Task: estimate the r2SCAN result for the V$_\text{F}^{0}$ defect in Fr$_{2}$TlInF$_{6}$ (space group Fm-3m) (F-rich).
Answer: energy of formation 5.3 eV

Task: estimate the PBEsol result for a neutral Na-on-S antisite in Na2SO3 (space group P-3) (36-atom cell, from the pure elements).
Answer: energy of formation 6.8 eV

Task: estimate the r2SCAN result for the Fe$_\text{Sn}^{0}$ defect in Sc$_{3}$FeGa$_{3}$Sn$_{2}$ (space group P-62m) (27-atom cell, from the pure elements).
Answer: energy of formation 2.0 eV

Q: What does HSE06 give for the H$_\text{i}^{0}$ defect in Sr$_{2}$Rh$_{3}$CuGa$_{4}$ (space group P-4m2) (30-atom cell, from the pure elements) (remark: doubtful: it includes the strain energy of another functional's geometry)?
A: The energy of formation is 0.1 eV.